Compound; Symmetry; System; Method; EA − EV [eV]; Energy separation between the deepest defect level and the nearest band edge [eV]
Ca2Ga2O5; Ima2; Na_Ca defect; r²SCAN, against HSE06's band edges; 0.80; 0.80
wolframite-type scandium orthotantalate; P2/c; V_O defect; r²SCAN, against HSE06's band edges; 5.08; 2.14
Ag2CuPS4; I-4; N_i defect; r²SCAN, against HSE06's band edges; 1.40; 0.93
NaCd2AlO4; Pmn2_1; Li_Cd defect; r²SCAN, against HSE06's band edges; 1.22; 1.22